First-principles data

With MACE-MPA-0 (machine-learned potential), we obtain for Ca₄GeSnTe₆ (No. 12) a unit cell volume of 770.4 Å³, a number of atoms in the cell of 24 and a volume per atom of 32.10 Å³.

With DFT-r2SCAN, we obtain for MgIn (Pmma) a unit cell volume (Z = 2) of 91.32 Å³.

With r2SCAN+D4, we obtain for GaGeTe₃ (No. 160) a unit cell volume (hexagonal axes) of 452.1 Å³, a number of formula units Z of 3 and a volume per atom of 30.14 Å³.

With optPBE-vdW, we obtain for Cd₄SSe₃Te₂Zn₂ (No. 5) a unit cell volume (Z = 2) of 704.1 Å³.

With DFT-PBEsol, we obtain for GaRhZr₄ (No. 97) a unit cell volume of 231.6 Å³ and a number of atoms in the cell of 12.

Calculations on Cu₃Ni₃Sn₂ (No. 187) with MACE-MPA-0 (machine-learned potential) yield a unit cell volume (8 atoms) of 109.1 Å³.

Calculations on PdSi₂Y₃Zn₃ (No. 189) with DFT-r2SCAN yield a unit cell volume (9 atoms) of 172.7 Å³.

With DFT-r2SCAN, we obtain for GaLa₂Mg (No. 123) a unit cell volume of 116.6 Å³ and a number of formula units Z of 1.

With OFR2, we obtain for C₆Nb₅W (No. 187) a unit cell volume (12 atoms) of 135.6 Å³.

With DFT-r2SCAN, we obtain for Ag2P3 (C2/m) a unit cell volume (Z = 4) of 391.4 Å³.

With DFT-HSE06, we obtain for AlMo (No. 194) a unit cell volume of 61.02 Å³, a number of atoms in the cell of 4 and a volume per atom of 15.26 Å³.

With DFT-r2SCAN, we obtain for Cs₂F₅Lu (No. 63) a unit cell volume (Z = 4) of 773.1 Å³.